cubic Ba2CaRuO6 [Fm-3m, No. 225] | DFT-r2SCAN | CIELAB lightness L*: 56 | CIELAB a* (+ red, − green): 5 | CIELAB b*: -6 | CIELAB chroma C*: 8
Sr5Au6 [Cmmm] | DFT-r2SCAN | CIELAB lightness L*: 71 | CIELAB a* (+ red, − green): 2 | CIELAB b*: 0.00 | CIELAB chroma C*: 2
Ta2FePd [P4/mmm] | DFT-r2SCAN | CIELAB lightness L*: 79 | CIELAB a* (+ red, − green): 3 | CIELAB b*: 2 | CIELAB chroma C*: 4
monoclinic Ca2Zn3Al [Cm, No. 8] | DFT-r2SCAN | CIELAB lightness L*: 86 | CIELAB a* (+ red, − green): -2 | CIELAB b*: 7 | CIELAB chroma C*: 7
La2SnP [Cmcm] | r2SCAN+rVV10 | CIELAB lightness L*: 68 | CIELAB a* (+ red, − green): -2 | CIELAB b*: 2 | CIELAB chroma C*: 3
orthorhombic CeNi5B2 [Immm, No. 71] | DFT-r2SCAN | CIELAB lightness L*: 84 | CIELAB a* (+ red, − green): 1 | CIELAB b*: 3 | CIELAB chroma C*: 3
hexagonal Ru5Si3 [P63/mcm, No. 193] | DFT-r2SCAN | CIELAB lightness L*: 77 | CIELAB a* (+ red, − green): 2 | CIELAB b*: 0.00 | CIELAB chroma C*: 2
tetragonal La2Rh4PdSb3 [P-4m2, No. 115] | DFT-r2SCAN | CIELAB lightness L*: 74 | CIELAB a* (+ red, − green): 1 | CIELAB b*: 2 | CIELAB chroma C*: 3
tetragonal Ac2Pt3GaSi4 [P-4m2, No. 115] | DFT-r2SCAN | CIELAB lightness L*: 75 | CIELAB a* (+ red, − green): 0.00 | CIELAB b*: 6 | CIELAB chroma C*: 6
tetragonal TiCo4Ga3 [I4/mmm, No. 139] | DFT-r2SCAN | CIELAB lightness L*: 76 | CIELAB a* (+ red, − green): 0.00 | CIELAB b*: -2 | CIELAB chroma C*: 2
CaRuSi [P4/nmm] | DFT-r2SCAN | CIELAB lightness L*: 71 | CIELAB a* (+ red, − green): -6 | CIELAB b*: 7 | CIELAB chroma C*: 9
tetragonal Hf2RhSi2 [P4/mbm, No. 127] | DFT-r2SCAN | CIELAB lightness L*: 75 | CIELAB a* (+ red, − green): 3 | CIELAB b*: -1 | CIELAB chroma C*: 3
Sc2MnSi [Amm2] | DFT-r2SCAN | CIELAB lightness L*: 78 | CIELAB a* (+ red, − green): -2 | CIELAB b*: 7 | CIELAB chroma C*: 7
monoclinic BiSn4TeSe2 [P2/m, No. 10] | r2SCAN+rVV10 | CIELAB lightness L*: 88 | CIELAB a* (+ red, − green): 0.00 | CIELAB b*: -1 | CIELAB chroma C*: 1
cubic RhCuZnGa [F-43m, No. 216] | DFT-r2SCAN | CIELAB lightness L*: 74 | CIELAB a* (+ red, − green): 2 | CIELAB b*: 11 | CIELAB chroma C*: 11
cubic Sr2NiRuO6 [Fm-3m, No. 225] | r2SCAN+U | CIELAB lightness L*: 66 | CIELAB a* (+ red, − green): -5 | CIELAB b*: -4 | CIELAB chroma C*: 7